Formula	Symmetry	Method	one-dimensional rms displacement of Lu atoms at 0 K [Å]	one-dimensional rms displacement of Ga atoms at 0 K [Å]	one-dimensional rms displacement of O atoms at 0 K [Å]
Lu3Ga5O12	Ia-3d	r²SCAN	0.030	0.035	0.052